DFT results

HSE06 predicts that Ca2Al3O6 (P63mc) has a M_tot per f.u. of 0.00 Bohr magnetons.

r2SCAN+rVV10 gives Ru2Co3 (Immm) (remark: another spin order may be lower) a net magnetic moment of 6.28 μB per formula unit.

HSE06 gives CoFe5 (Amm2) (remark: another spin order may be lower) a total spin moment of 15.75 μB per formula unit.

r²SCAN gives CaVH4 (P4/mmm) a net magnetic moment of 0.00 μB/formula unit.

r²SCAN predicts that V2MnFe (P4/mmm) (remark: doubtful) has a net moment per formula unit of 0.98 μB.

r2SCAN+rVV10 predicts that KLaHg2Se4 (P-3m1) has a magnetic moment of 0.00 μB per formula unit.

r²SCAN predicts that PaOs (Pm-3m) has a total spin moment per formula unit of 0.00 μB.

LDA (VWN) predicts that rocksalt chromium(III) nitride (Fm-3m) (remark: not the ground state) has a net moment of 1.46 μB/formula unit.

r2SCAN+rVV10 predicts that Ag2ZnSnS4 (AZTS) (Pna21) has a magnetic moment of 0.00 μB/formula unit.

rVV10 predicts that ReWSe2Te2 (P3m1) (remark: another spin order may be lower) has a total spin moment of 0.71 μB per formula unit.

HSE06 gives Ni6TiO8 (Cmcm) a total spin moment of 0.00 μB/formula unit.

r²SCAN predicts that Ba6Sr5Mg (Immm) has a magnetic moment of 0.45 μB per formula unit.